{"compound": "Al5Co8Ga2Y9", "space_group": "Pm", "system": "neutral V_Y, Y-rich", "method": "r2SCAN", "defect formation energy [eV]": 1.0}
{"compound": "Ga3InSe3Te", "space_group": "P3m1", "system": "neutral In_Te, 32-atom cell, from the pure elements", "method": "r2SCAN+D3(BJ)", "remark": "doubtful", "defect formation energy [eV]": 2.5}
{"compound": "Al3As6BGa2", "space_group": "Cm", "system": "neutral Ga_i, 72-atom cell, from the pure elements", "method": "PET-OMat-S (machine-learned potential)", "defect formation energy [eV]": 1.2}
{"compound": "Sc3S4", "space_group": "I4/mmm", "system": "neutral S vacancy (4-fold site), 35-atom cell, Sc-rich", "method": "HSE06", "remark": "doubtful: it includes the strain energy of another functional's geometry", "defect formation energy [eV]": 0.9}
{"compound": "GeTe2", "space_group": "I-42d", "system": "neutral V_Ge, Ge-rich", "method": "r2SCAN+rVV10", "defect formation energy [eV]": 1.1}
{"compound": "Cu2CdSiTe2S2", "space_group": "C2", "system": "neutral Cu vacancy, Cu-rich", "method": "r2SCAN", "defect formation energy [eV]": 0.2}
{"compound": "GaMg2", "space_group": "P-62c", "system": "neutral V_Ga, site 2b at 0 0 0.25, Ga-rich", "method": "r2SCAN", "defect formation energy [eV]": 0.9}
{"compound": "NbW3S3Se5", "space_group": "Pm", "system": "neutral Nb interstitial, 24-atom cell, from the pure elements", "method": "PET-MAD-S 1.6 (machine-learned potential)", "remark": "doubtful: it includes the strain energy of another functional's geometry", "defect formation energy [eV]": 0.6}